Simulation summary

BEEF-vdW gives the (010) KCNSe surface (P21/c) (7.5 Å thick film) an E_vac − E_VBM of 5.68 eV.
r2SCAN+D3(BJ) predicts that a 2D sheet of YSiTe3 (P-31m) (layer count 3) has an E_vac − E_VBM of 5.91 eV.
HSE predicts that the (100) Tl4S3 surface (P21/c) (top layer S, then 2 Tl, from the bulk band edges) has an E_vac − E_VBM of 4.52 eV.
r2SCAN+rVV10 gives the (110) Ag2Ga2Te3S surface (C2) (top layer Ag, then Te, from the bulk band edges) an E_vac − E_VBM of 5.24 eV.
HSE gives the (10-11) Ba3Ho4O9 surface (R32) (top layer O, then O and Ba, from the bulk band edges) (remark: 4f levels left out) an E_vac − E_VBM of 5.45 eV.
HSE gives the (114) CuGa3As2Te2 surface (P-4m2) (top layer CuGa3As2Te2, then CuGa3As2Te2, from the bulk band edges) an E_vac − E_VBM of 4.99 eV.
r²SCAN predicts that the (011) AgNb3O8 surface (Ibam) (top layer O, then O and 2 O, from the bulk band edges) has an E_vac − E_VBM of 7.08 eV.
r²SCAN gives the (011) Sr2InIrO6 surface (P21/c) (top layer O, then Sr, from the bulk band edges) an E_vac − E_VBM of 4.56 eV.
HSE predicts that the (0001) InNbO3 surface (R-3) (top layer In, then 3 O, from the bulk band edges) has an E_vac − E_VBM of 4.52 eV.
r²SCAN predicts that the (010) Ga7BN8 surface (Cm) (top layer N, then Ga4N2, from the bulk band edges) has an E_vac − E_VBM of 5.70 eV.
r2SCAN+rVV10 predicts that the (010) surface of Sr2GaAsSe5 (Cmc21) (ending in half a plane of Se over Se, from the bulk band edges) has an E_vac − E_VBM of 5.80 eV.
HSE gives the (110) M-niobium pentoxide surface (top layer 4 O, then 3 O, from the bulk band edges) an E_vac − E_VBM of 7.06 eV. As measured, Nb2O5 (phase not stated) has a surface ionisation energy of 7.79 eV.